First-principles data

[optPBE-vdW] monoclinic Ga2SSe2 [#8], (010) surface plane, film thickness 5.6 Å: surface ionization energy = 6.04 eV
[r2SCAN+rVV10] tetragonal thallium monosulfide [#140], (110) surface plane, terminated by a half layer of Tl, with S beneath, from the bulk band edges: surface ionization energy = 4.51 eV
[r2SCAN+rVV10] Pb9O4Br10 [P4/n], (110) surface, ending in half a plane of Br over Br and Pb, from the bulk band edges: surface ionization energy = 6.60 eV
[r²SCAN] Zr2Pt2GaBi [I-42d], (112) surface, ending in Zr over Zr and Pt, from the bulk band edges: surface ionization energy = 3.52 eV
[r2SCAN+rVV10] triclinic Nb2SiTe4 [#2], (010) surface plane: surface ionization energy = 4.59 eV
[HSE] monoclinic HgCd2S3 [#9], (33-1) surface plane, HgCd2S3-terminated, with HgCd2S3 beneath, from the bulk band edges: surface ionization energy = 6.48 eV
[r2SCAN+U] monoclinic YCo3O6 [#12], (10-1) surface plane, terminated by 3 O, with YCo3 beneath, from the bulk band edges: surface ionization energy = 5.85 eV
[HSE] monoclinic cesium yttrium pyrophosphate [#14], (001) surface plane, O-terminated, with O and Cs beneath, from the bulk band edges: surface ionization energy = 8.18 eV
[r2SCAN+rVV10] orthorhombic indium(III) telluride [#44], (010) surface plane, In-terminated, with Te beneath, from the bulk band edges: surface ionization energy = 5.18 eV
[r2SCAN+U] monoclinic Mn5(HAsO4)2(AsO4)2·4H2O [#15], (11-1) surface plane: surface ionization energy = 5.71 eV
[HISS] Hf2Pt2S3Se5, neutral Se vacancy (site 3 of 3) in a sheet, 36-atom cell (remark: doubtful): ionization potential = 6.21 eV
[HSE] monoclinic molybdenum trioxide [#7], (010) surface plane, O-terminated, with MoO beneath, from the bulk band edges: surface ionization energy = 9.49 eV [experiment: MoO3 (Pnma): surface ionisation energy = 9.5 eV]
[HSE] YAg(CO3)2 [C2/c], (001) surface, ending in O over O and CO, from the bulk band edges: surface ionization energy = 8.03 eV
[r²SCAN] LaNiBi [F-43m], (111) surface, ending in La over Ni, from the bulk band edges: surface ionization energy = 2.54 eV
[HSE] triclinic ordered Ge0.0625Si0.9375 [#2], (21-1) surface plane, GeSi15-terminated, with GeSi15 beneath, from the bulk band edges: surface ionization energy = 5.30 eV
[HSE] orthorhombic ordered Mg0.875Cd0.0625Zn0.0625O [#47], (010) surface plane, Mg3CdO4-terminated, with Mg4O4 beneath, from the bulk band edges: surface ionization energy = 4.31 eV
[r²SCAN] ZrSSe [Pnma], (010) surface, 5.8 Å film: surface ionization energy = 5.19 eV
[HSE] K2In2B2P4O16(OH)2 [P-1], (001) surface, ending in O over K, from the bulk band edges: surface ionization energy = 8.31 eV
[HSE] tetragonal BaCaPb [#129], (100) surface plane, film thickness 10.5 Å: surface ionization energy = 2.67 eV
[HSE] monoclinic Ag5InF8 [#12], (001) surface plane, terminated by a half layer of Ag, with F beneath, from the bulk band edges: surface ionization energy = 7.50 eV
[r2SCAN+rVV10] trigonal thallium hexafluorosilicate [#164], (0001) surface plane: surface ionization energy = 7.33 eV
[r2SCAN+rVV10] triclinic potassium tetraamidozincate [#2], (110) surface plane: surface ionization energy = 3.82 eV
[r²SCAN] tetragonal GaSiO3 [#88], (110) surface plane: surface ionization energy = 5.86 eV
[HSE] monoclinic PdAgF4 [#14], (001) surface plane, film thickness 11.2 Å: surface ionization energy = 7.80 eV